{"compound": "NiAs-type CuSn(0001) surface", "system": "top layer Cu, then Sn and, on the other side, top layer Sn, then Cu", "method": "DFT (r2SCAN)", "mean surface energy [J/m²]": 1.17, "mean tensile surface stress averaged over directions [N/m]": 1.0}
{"compound": "Rb₄RuO₄", "space_group": "C2/m", "method": "DFT-PBEsol", "volume [Å³/atom]": 20.9}
{"compound": "BiPoI", "space_group": "P3m1", "method": "r2SCAN+rVV10", "mean electron effective mass [m_e]": 0.22}
{"compound": "Ba₂LaTaO₆", "space_group": "C2/m", "method": "DFT (r2SCAN)", "electron density of states mass [m_e]": 1.7, "effective density of conduction states at 300 K [per cm³]": 5.7e+19, "distance to the next conduction band [eV]": 0.11, "hole mass [m_e]": 2.9, "hole density of states mass [m_e]": 8.7, "effective density of valence states at 300 K [per cm³]": 6.4e+20}
{"compound": "Y₄C₃", "space_group": "I4̄3d", "system": "temperature: 300", "method": "DFT (r2SCAN)", "lattice thermal conductivity in its best direction at 300 K by the Boltzmann equation in r2SCAN [W/(m K)]": 3.89, "mean lattice thermal conductivity with one isotope of each element at 300 K by the Boltzmann equation in r2SCAN [W/(m K)]": 3.89, "share of the heat-carrying phonons' scattering that is by four-phonon collisions at 300 K by the Boltzmann equation in r2SCAN [%]": 27.8, "free path beyond which half of the heat is carried at 300 K by the Boltzmann equation in r2SCAN [nm]": 5.9, "lattice thermal conductivity along a at 300 K by the Boltzmann equation in r2SCAN [W/(m K)]": 3.89, "lattice thermal conductivity along b at 300 K by the Boltzmann equation in r2SCAN [W/(m K)]": 3.89}
{"compound": "TlCdSbCl6", "space_group": "P312", "method": "hybrid DFT (HSE06)", "theoretical band gap [eV]": 3.75}
{"compound": "1L-PtSTe/1L-BiBrTe", "method": "r2SCAN+rVV10", "binding energy [meV/Å²]": 13.0, "spacing [Å]": 3.81, "interface dipole [eV]": -0.0427}
{"compound": "Ba₃SiS₅", "space_group": "I4/mcm", "method": "r2SCAN+rVV10", "rms displacement at 298 K (Ba, c) [Å]": 0.109, "rms displacement at 298 K (Ba, perpendicular to c) [Å]": 0.106, "rms displacement at 298 K (Si, c) [Å]": 0.080, "rms displacement at 298 K (Si, perpendicular to c) [Å]": 0.094, "rms displacement at 298 K (S, c) [Å]": 0.110, "rms displacement at 298 K (S, perpendicular to c) [Å]": 0.120}